Au5GaMg in P4/mmm, tetragonal by r2SCAN meta-GGA => NN Au–Ga separation 2.62 angstrom, Au–Au nearest-neighbor distance 2.91 angstrom, NN Mg–Au separation 2.91 angstrom
At5ClZr2 in Amm2, orthorhombic by r²SCAN+rVV10 => NN Zr–Cl separation 2.55 angstrom, NN Zr–At separation 2.97 angstrom
AlPd3Si4Sr2 in P-4m2, tetragonal by r2SCAN meta-GGA => NN Pd–Si separation 2.46 angstrom, NN Al–Si separation 2.56 angstrom, NN Sr–Si separation 3.22 angstrom
F5K2PdRb in P4/mbm, tetragonal by r2SCAN meta-GGA => NN Pd–F separation 1.96 angstrom, NN K–F separation 2.59 angstrom, NN Rb–F separation 3.10 angstrom
potassium nitrate phase IV in Pnma, orthorhombic by r2SCAN meta-GGA => NN N–O separation 1.25 angstrom, NN K–O separation 2.76 angstrom
Ag4La2Zn5 in Fmmm, orthorhombic by r2SCAN meta-GGA => NN Ag–Zn separation 2.62 angstrom, Zn–Zn nearest-neighbor distance 2.74 angstrom, NN La–Ag separation 3.16 angstrom
Al2GeTe4 in I-4, tetragonal by r²SCAN+rVV10 => NN Al–Te separation 2.63 angstrom, NN Ge–Te separation 2.90 angstrom
FrO8P2Ta in C2/m, monoclinic by r2SCAN meta-GGA => NN P–O separation 1.48 angstrom, NN Ta–O separation 1.94 angstrom, NN Fr–O separation 3.23 angstrom
NaSrI3 in P-6 by r²SCAN+rVV10 => NN Na–I separation 3.27 angstrom, NN Sr–I separation 3.29 angstrom
Co3FeIr in C2/m, monoclinic by r2SCAN meta-GGA => Co–Co nearest-neighbor distance 2.47 angstrom, NN Co–Ir separation 2.54 angstrom, NN Fe–Co separation 2.54 angstrom
BaInSn6 in Amm2, orthorhombic by r2SCAN meta-GGA => Sn–Sn nearest-neighbor distance 3.04 angstrom, NN In–Sn separation 3.15 angstrom, NN Ba–Sn separation 3.56 angstrom
CGaLaRu2 in Cmcm, orthorhombic by r2SCAN meta-GGA => NN Ru–C separation 1.86 angstrom, NN Ru–Ga separation 2.57 angstrom, NN La–C separation 2.81 angstrom
Li3Mn2Se6Zr in C2/m, monoclinic by r2SCAN meta-GGA => NN Mn–Se separation 2.65 angstrom, NN Zr–Se separation 2.68 angstrom, NN Li–Se separation 2.73 angstrom
LiLaMg2Ge2 in P-3m1 by r2SCAN meta-GGA => NN Mg–Ge separation 2.71 angstrom, NN Li–Mg separation 2.83 angstrom, NN La–Ge separation 3.20 angstrom
C4HfNb3 in Pm-3m, cubic by r2SCAN meta-GGA => NN Hf–C separation 2.26 angstrom, NN Nb–C separation 2.26 angstrom
GeHfTe3 in Pnma, orthorhombic by r²SCAN+rVV10 => NN Ge–Te separation 2.75 angstrom, NN Hf–Te separation 2.87 angstrom
Fe3Ga2Si3 in P-1, triclinic by r2SCAN meta-GGA => NN Fe–Si separation 2.23 angstrom, NN Fe–Ga separation 2.40 angstrom
I7Sb3Te in P3m1, trigonal by r²SCAN+rVV10 => NN Sb–Te separation 2.96 angstrom, NN Sb–I separation 3.03 angstrom
Cu3S3Tm in R-3, rhombohedral by r2SCAN meta-GGA => NN Cu–S separation 2.30 angstrom, NN Tm–S separation 2.70 angstrom
As7Ni12Tb2 in P-6, hexagonal by r2SCAN meta-GGA => NN Ni–As separation 2.24 angstrom, NN Tb–As separation 2.96 angstrom
Ca2Pt3RhSn4 in P-4m2, tetragonal by r2SCAN meta-GGA => NN Pt–Sn separation 2.61 angstrom, NN Rh–Sn separation 2.64 angstrom, NN Ca–Sn separation 3.38 angstrom
OTi6 in P-31c, trigonal by r2SCAN meta-GGA => NN Ti–O separation 2.09 angstrom
Ag3Sn in Fm-3m, cubic by r2SCAN meta-GGA => Ag–Ag nearest-neighbor distance 2.91 angstrom, NN Ag–Sn separation 2.91 angstrom
RbSe4Te2Tl in I-42m, tetragonal by r²SCAN+rVV10 => NN Tl–Se separation 2.72 angstrom, NN Te–Se separation 2.80 angstrom, NN Rb–Se separation 3.47 angstrom